compound, space group, theory, result
SrNbO3, Pnma, r2SCAN, unit-cell volume 261.6 Å³; number of formula units Z 4
ZnPbBi2, I-42d, r2SCAN+SOC, unit-cell volume (Z = 4) 585.5 Å³